Computed values

At the r²SCAN level, Pb$_{2}$Zn$_{5}$S$_{7}$ [R3m] shows a volume of the conventional unit cell (hexagonal axes) of 963.4 Å³ and a number of formula units Z of 3.